First-principles data

formula	system	method	remark	result
V3Rh on top of Si (111)	-	r2SCAN with HSE06 band edges	this method failed its lab check	Schottky barrier to the conduction band 0.80 eV; Schottky barrier to the valence band 0.32 eV
Pm-3m TmAu(110) on Fm-3m CrN(100)	-	r2SCAN+rVV10 with HSE06 band edges	this method failed a lab check: a barrier's change between two metals on one substrate; 4f levels left out	Schottky barrier to the conduction band 0.59 eV; Schottky barrier to the valence band 1.03 eV
Sc_W at the WSi2(110)/Si(001) interface	2D concentration of 1.12×10¹⁴ atoms per cm²	r2SCAN	another sort of site lies lower; a lone dopant may differ; an idealized interface; this method failed its lab check	electron barrier height 0.61 eV; barrier height for hole injection from the contact 0.17 eV
ScSi on top of GaAs (110)	-	r2SCAN with HSE06 band edges	this method failed a lab check: a barrier's change between two contacts on one III–V crystal; this method failed a lab check: a barrier's change between two nitrides or other such compounds on Si or Ge	Schottky barrier to the conduction band 0.483 eV; Schottky barrier to the valence band 0.743 eV
C2/m TaAs2(20-1) on P-1 HfZrO4(101) [baddeleyite (-101)]	-	r2SCAN+rVV10 with HSE06 band edges	this method failed a lab check: a barrier's change between two metals on one substrate	Schottky barrier to the conduction band 2.17 eV; Schottky barrier to the valence band 3.20 eV
I41/amd Sn (100)/Pa-3 SrN2O6 (100) contact	-	r2SCAN+rVV10 with HSE06 band edges	this method failed a lab check: a barrier's change between two metals on one substrate	Schottky barrier to the conduction band 0.665 eV; Schottky barrier to the valence band 5.12 eV
Hf2Ni on top of Si (110)	-	r2SCAN with HSE06 band edges	this method failed its lab check	Schottky barrier to the conduction band 0.51 eV; Schottky barrier to the valence band 0.61 eV
Pnnm CuSe2 (010)/I-42m Cu2ZnGeSe4 (103) contact	-	r2SCAN+rVV10 with HSE06 band edges	this method failed a lab check: a barrier's change between two metals on one substrate	Schottky barrier to the conduction band 0.40 eV; Schottky barrier to the valence band 0.39 eV
NbGa3 on 4H-SiC(000-1)	-	r2SCAN with HSE06 band edges	this method failed its lab check	Schottky barrier to the conduction band 1.89 eV; Schottky barrier to the valence band 1.25 eV
Fm-3m NiSi2(110) on F-43m AlSb(110)	-	r2SCAN+rVV10 with HSE06 band edges	this method failed a lab check: a barrier's change between two metals on one substrate	Schottky barrier to the conduction band 1.00 eV; Schottky barrier to the valence band 0.56 eV
HfMo2 on top of AlSb (001)	-	r2SCAN with HSE06 band edges	this method failed its lab check	Schottky barrier to the conduction band 0.89 eV; Schottky barrier to the valence band 0.68 eV
Ru2Si on Si(110), with segregated Ir	-	r2SCAN with HSE06 band edges	this method failed its lab check	Schottky barrier to the conduction band 0.75 eV; Schottky barrier to the valence band 0.36 eV
Rh (001) on LiCl (110)	-	r2SCAN+rVV10 with HSE06 band edges	-	Schottky barrier to the conduction band 3.87 eV
Fd-3m PrPt2(110) on Fd-3m Si(110)	-	r2SCAN+rVV10 with HSE06 band edges	this method failed a lab check: a barrier's change between two metals on one substrate; 4f levels left out	Schottky barrier to the conduction band 0.538 eV; Schottky barrier to the valence band 0.578 eV
TiGe2 on GaN(000-1)	-	r2SCAN with HSE06 band edges	this method failed its lab check	Schottky barrier to the conduction band 0.84 eV; Schottky barrier to the valence band 2.32 eV
Fm-3m Ir (100)/C2/m AlNbO4 (20-1) contact	-	r2SCAN+rVV10 with HSE06 band edges	this method failed a lab check: a barrier's change between two metals on one substrate	Schottky barrier to the conduction band 2.79 eV; Schottky barrier to the valence band 2.32 eV